We ran r²SCAN on luzonite (Cu3AsS4) and found that its magnetic moment is 0.00 μB per formula unit.